Crystal & Symmetry & Case & Theory & Result \\
\hline
Ca2Ag2Ge & C2/c & - & r2SCAN & energy above the convex hull 55 meV per atom; cohesion energy 3.18 eV per atom; electronic density of states at the Fermi level N(E$_{F}$) 0.19 per eV per atom; unrenormalized Sommerfeld coefficient γ$_{0}$ 2.30 mJ/(mol K²); density 5.37 g/cm^3 \\
Ce3Li3MnSe8 & R-3m, #166 & - & r2SCAN & energy above the convex hull 56 meV per atom; cohesion energy 4.31 eV per atom; electronic density of states at the Fermi level N(E$_{F}$) 1.04 per eV per atom; unrenormalized Sommerfeld coefficient γ$_{0}$ 36.9 mJ/(mol K²); density 4.97 g/cm^3 \\
trigonal GaNi$_{4}$Zr$_{2}$Sb & P$\bar{3}$m1 & +1% uniaxial deformation along [1$\bar{1}$00] & PBEsol+DMFT & electronic specific heat coefficient 12.432 mJ/(mol K²) \\
tetragonal Ga$_{2}$CuNiLa & P4/nmm & - & r2SCAN & energy above the convex hull 17 meV per atom; cohesion energy 4.15 eV per atom; electronic density of states at the Fermi level N(E$_{F}$) 0.71 per eV per atom; unrenormalized Sommerfeld coefficient γ$_{0}$ 8.40 mJ/(mol K²); density 7.46 g/cm^3 \\
monoclinic NbAg$_{2}$F$_{8}$ & C2/m & - & r2SCAN+rVV10 & energy above the convex hull 41 meV per atom; cohesion energy 4.25 eV per atom; electronic density of states at the Fermi level N(E$_{F}$) 0.11 per eV per atom; unrenormalized Sommerfeld coefficient γ$_{0}$ 2.9 mJ/(mol K²); density 4.88 g/cm^3 \\
monoclinic Ir$_{2}$Bi$_{5}$O$_{12}$ & C2/m & - & r2SCAN+DMFT at 600 K & magnetic-ion share of the DMFT DOS at the gap edge where that share is smaller (0 if gapless or if a wide band sets the gap) 0.00 %; electronic heat capacity coefficient by DMFT 12.9 mJ/(mol K²) \\
tetragonal In$_{3}$AgAs$_{2}$Se$_{2}$ & P$\bar{4}$m2 & - & PET-OMAD-S (machine-learned potential) & lowest q = 0 optical phonon frequency ν$_{opt}$ (minus sign if imaginary) 37.12 cm-1; directionally averaged linear coefficient of thermal expansion (CTE) at 300 K 3.207 10⁻⁶/K; average Grüneisen parameter at 300 K 0.352; constant-pressure heat capacity (Cp) at 300 K 191.68 J/(mol K); entropy at 298.15 K 333.12 J/(mol K) \\
hexagonal Ru$_{3}$Ir & P6$_{3}$/mmc & - & PET-OMAD-S (machine-learned potential) & directionally averaged linear coefficient of thermal expansion (CTE) at 300 K 5.788 10⁻⁶/K; average Grüneisen parameter at 300 K 2.054; constant-pressure heat capacity (Cp) at 300 K 93.48 J/(mol K); entropy at 298.15 K 113.28 J/(mol K) \\
Rh7Ga & Fm-3m & on the lattice of Co7Ga & PBEsol+DMFT & electronic specific heat coefficient 16.088 mJ/(mol K²) \\
trigonal La$_{7}$Ca$_{2}$ & P$\bar{3}$1m & - & r2SCAN & energy above the convex hull 20 meV per atom; cohesion energy 3.50 eV per atom; electronic density of states at the Fermi level N(E$_{F}$) 0.97 per eV per atom; unrenormalized Sommerfeld coefficient γ$_{0}$ 20.70 mJ/(mol K²); density 4.86 g/cm^3 \\
tetragonal MoTa$_{2}$Ti & P4/mmm & - & r2SCAN & energy above the convex hull 63 meV per atom; cohesion energy 6.61 eV per atom; electronic density of states at the Fermi level N(E$_{F}$) 1.12 per eV per atom; unrenormalized Sommerfeld coefficient γ$_{0}$ 10.60 mJ/(mol K²); density 12.25 g/cm^3; ΔE$_{f}$ with SOC -0.065 eV per atom \\
rhombohedral Rh$_{3}$CuO$_{6}$ & R3 & - & r2SCAN+U & energy above the convex hull 75 meV per atom; electronic density of states at the Fermi level N(E$_{F}$) 0.19 per eV per atom; unrenormalized Sommerfeld coefficient γ$_{0}$ 4.4 mJ/(mol K²); density 7.50 g/cm^3 \\
hexagonal Al$_{2}$Ni$_{3}$Ba & P6/mmm & - & r2SCAN & energy above the convex hull 217 meV per atom; cohesion energy 4.13 eV per atom; electronic density of states at the Fermi level N(E$_{F}$) 0.37 per eV per atom; unrenormalized Sommerfeld coefficient γ$_{0}$ 5.22 mJ/(mol K²); density 6.12 g/cm^3 \\
rhombohedral Cu$_{2}$LaSi & R$\bar{3}$m & - & r2SCAN & energy above the convex hull 82 meV per atom; cohesion energy 4.52 eV per atom; electronic density of states at the Fermi level N(E$_{F}$) 0.63 per eV per atom; unrenormalized Sommerfeld coefficient γ$_{0}$ 5.92 mJ/(mol K²); density 6.59 g/cm^3 \\
(10$\bar{1}$1) rhombohedral Fe$_{2}$Sb$_{3}$ surface & R$\bar{3}$c & d$_{slab}$ = 7.8 Å & PBEsol+DMFT & electronic specific heat coefficient 53.55 mJ/(mol K²) \\
monoclinic Cu$_{3}$AsS$_{4}$ & Pc & - & PBEsol+DMFT & electronic specific heat coefficient 14.712 mJ/(mol K²) \\